We ran PBE on LaRuGe (#129) and found that its density is 7.74 g/cm³, its energy above competing phases is -28 meV/atom, its cohesive energy is 5.58 eV/atom and its states at Fermi level is 0.84 per eV per atom.

We ran r2SCAN+U+rVV10 on Tl2MoCl6 (I4/mmm) and found that its density is 5.09 g/cm³ and its energy above competing phases is -17 meV/atom.

We ran r2SCAN on Au2InGa2 (P63/mmc) and found that its density is 10.68 g/cm³, its cohesive energy is 3.25 eV/atom and its states at Fermi level is 0.32 per eV per atom.

When ScHf$_{2}$P (#62) is calculated with r2SCAN, the density is 9.17 g/cm³, the energy above competing phases is 44 meV/atom, the cohesive energy is 5.87 eV/atom and the states at Fermi level is 0.40 per eV per atom.